{"compound": "YOI", "space_group": "P4/nmm, tetragonal", "method": "PET-OMAD-S+D3(BJ) (machine-learned potential)", "conventional cell volume (Z = 2) [Å³]": 129.6}
{"compound": "Ba2Zn2PSbO", "space_group": "P1", "method": "r2SCAN", "volume of the conventional unit cell (Z = 1) [Å³]": 167.2}
{"compound": "LiVF3", "space_group": "R-3, rhombohedral", "method": "r2SCAN+U", "unit cell volume (hexagonal axes, 30 atoms) [Å³]": 323.7}
{"compound": "SiC", "space_group": "P3m1", "method": "Tersoff (force field)", "unit cell volume [Å³]": 97.98, "number of atoms in the cell": 10, "volume per atom [Å³]": 9.798}